Computed values

PET-OMAD-S (machine-learned potential) gives PdPtSi<sub>4</sub> (#123) a cell volume (Z = 1) of 95.24 Å³.
DFT (r2SCAN) gives Ag<sub>5</sub>Al<sub>2</sub>Ca<sub>2</sub> (#123) a volume of the unit cell of 186.8 Å³ and a number of atoms in the cell of 9.
PET-OMAD-S (machine-learned potential) gives S<sub>3</sub>Sn<sub>4</sub>Te (#166) a cell volume (hexagonal axes) of 607.4 Å³, a number of formula units Z of 3 and a volume per atom of 25.31 Å³.
WC gives Sr2HgO3 (R-3m) a unit cell volume (hexagonal axes) of 334.8 Å³, a number of formula units Z of 3 and a volume per atom of 18.60 Å³.
WC predicts that Li2I3 (R-3c) has a unit cell volume (hexagonal axes) of 875.2 Å³ and a number of atoms in the cell of 30.
DFT (r2SCAN) predicts that Bi<sub>2</sub>CuO<sub>5</sub>Pb (#2) has a volume of the unit cell of 316.1 Å³ and a number of atoms in the cell of 18.
DFT (r2SCAN) predicts that Rh5Cu (Cm) has a cell volume V of 162.2 Å³ and a number of atoms in the cell of 12.
r²SCAN+rVV10 gives Bi<sub>2</sub>SrTe<sub>4</sub> (#166) a volume of the unit cell (hexagonal axes) of 751.2 Å³ and a number of atoms in the cell of 21.
DFT (r2SCAN) predicts that KO<sub>6</sub>Rh<sub>3</sub> (#187) has a volume of the unit cell (60 atoms) of 922.8 Å³.
PET-OMat-S (machine-learned potential) predicts that CCuS<sub>2</sub>Sb<sub>2</sub> (#8) has a unit cell volume of 229.8 Å³ and a number of atoms in the cell of 12.
DFT (r2SCAN) predicts that Ni<sub>6</sub>Pb<sub>5</sub>Sc<sub>3</sub> (#71) has a unit cell volume (28 atoms) of 505.7 Å³.
GAM gives Sr2CuZn2Sb3 (P63/mmc) a unit cell volume (16 atoms) of 461.8 Å³ and a volume per atom of 28.86 Å³.
DFT (PBE) predicts that CoGeMnNi (#216) has a unit cell volume (Z = 4) of 193.8 Å³.
r²SCAN+rVV10 gives Al3AsP2 (Cmc21) a cell volume V (Z = 4) of 508.3 Å³.
hybrid DFT (HSE06) gives AcBa<sub>2</sub>Cl<sub>2</sub>LaO<sub>4</sub> (#38) a cell volume (Z = 2) of 479.8 Å³.
PET-MAD-S 1.6 (machine-learned potential) gives B33 HfNi (#63) a cell volume (Z = 4) of 127.7 Å³.